When trigonal Li₇RuBi [P3m1] is calculated with GGA-PBEsol, the unit-cell volume (Z = 1) is 143.2 Å³.